First-principles data

crystal; symmetry; theory; result
cubic VN; -; LDA; "volume of the unit cell (8 atoms) 66.11 Å³; volume per atom 8.263 Å³"
AlIn7As2Sb6; Pm, monoclinic; PBEsol; "volume of the unit cell 515.9 Å³; number of formula units Z 1"
Sn2CdHgSb4; I-4, tetragonal; r2SCAN+rVV10; "volume of the unit cell 549.8 Å³; number of formula units Z 2"
NbBi2LiSe6; C2/m, monoclinic; PBEsol; "volume of the unit cell 1091 Å³; number of formula units Z 4"
ZnSiAsP; I212121, orthorhombic; r²SCAN; "volume of the unit cell 322.4 Å³; number of formula units Z 4"
Sn4Co2Pd; R-3m, rhombohedral; LDA; "volume of the unit cell (hexagonal axes) 382.7 Å³; number of formula units Z 3"
RuSi2; Fm-3m, cubic; PET-MAD-S 1.6 (machine-learned potential); "volume of the unit cell 178.1 Å³; number of formula units Z 4"
TaTiHfN3; P3m1, trigonal; LDA; "volume of the unit cell (6 atoms) 61.27 Å³; volume per atom 10.21 Å³"
AlIn5Sb6; P3m1, trigonal; PET-OMAD-S (machine-learned potential); volume of the unit cell (Z = 1) 403.9 Å³
Au3Ca2As4; P4mm, tetragonal; MACE-MPA-0 (machine-learned potential); "volume of the unit cell (9 atoms) 197.2 Å³; volume per atom 21.91 Å³"
Ag; Im-3m, cubic; PBE; "volume of the unit cell 35.92 Å³; number of atoms in the cell 2"
10H-SiC; P3m1, trigonal; GFN1-xTB (tight binding); volume of the unit cell (Z = 10) 225.8 Å³
CoGe; Pm-3m, cubic; SevenNet-l3i5 (machine-learned potential); volume of the unit cell (Z = 1) 24.69 Å³
huanzalaite (WMgO4); -; HSE06; volume of the unit cell (12 atoms) 131.2 Å³
Zn3Dy; Pnma, orthorhombic; r²SCAN; "volume of the unit cell 285.8 Å³; number of atoms in the cell 16"
C2H4N2Te2; P21/c, monoclinic; rVV10; "volume of the unit cell 317.3 Å³; number of atoms in the cell 20"
MgZnSSe; P4/mmm; WC; volume of the unit cell (4 atoms) 73.35 Å³
MoTi2Cd; P4/mmm, tetragonal; r²SCAN; "volume of the unit cell (Z = 1) 68.98 Å³; volume per atom 17.25 Å³"
Ni4Pd5; Immm, orthorhombic; PET-OMat-S (machine-learned potential); "volume of the unit cell 241.9 Å³; number of atoms in the cell 18"
GaHgLa; P63/mmc, hexagonal; PBEsol; "volume of the unit cell 146.5 Å³; number of formula units Z 2; volume per atom 24.42 Å³"
CuVO2; P63/mmc, hexagonal; PBEsol; "volume of the unit cell 79.12 Å³; number of formula units Z 2"
Nb2TiZrSi2; P4mm, tetragonal; HSE06; "volume of the unit cell 103.2 Å³; number of atoms in the cell 6; volume per atom 17.19 Å³"
NiZnHf; I4mm, tetragonal; optPBE-vdW; volume of the unit cell (6 atoms) 93.31 Å³
InSb; C2/m, monoclinic; PBEsol; "volume of the unit cell 105.2 Å³; number of formula units Z 2"
PtRa2; R-3m, rhombohedral; r²SCAN; "volume of the unit cell (hexagonal axes) 443.9 Å³; number of atoms in the cell 9"
In2Rh3Sb; Cmcm, orthorhombic; r²SCAN; "volume of the unit cell 459.4 Å³; number of formula units Z 4"
Ge3SiO8; C2; PBE; "volume of the unit cell (24 atoms) 373.5 Å³; volume per atom 15.56 Å³"
Hf22UMgO24N16; Pm, monoclinic; r2SCANh; "volume of the unit cell 892.2 Å³; number of formula units Z 1"
TaNb5As6; P-6m2; PET-OMAD-S (machine-learned potential); "volume of the unit cell 205.3 Å³; number of atoms in the cell 12"
Sn4AuIr; P4/mmm, tetragonal; r2SCAN+SOC; volume of the unit cell (6 atoms) 138.5 Å³
wolframite-type MoMgO4; -; r²SCAN; "volume of the unit cell 130.6 Å³; number of formula units Z 2; volume per atom 10.88 Å³"
BiLaLi2Se4; P2/m, monoclinic; LDA; "volume of the unit cell 187.1 Å³; number of atoms in the cell 8"